DFT results

Crystal & Symmetry & Theory & Result \\
\hline
SnMg2SiN4 & I-4 & PET-OMat-S+D3(BJ) (machine-learned potential) & cell volume V 195.3 Å³; number of formula units Z 2; volume per atom 12.21 Å³ \\
TlMgC2O6 & R-3 & r²SCAN & cell volume V (hexagonal axes) 340.5 Å³; number of atoms in the cell 30 \\
CoLiO2 & P6_3/mmc & r2SCAN+U & cell volume V (Z = 2) 65.44 Å³ \\
Be4SiO3N2 & I-4m2 & HSE06 & cell volume V 148.2 Å³; number of formula units Z 2; volume per atom 7.410 Å³ \\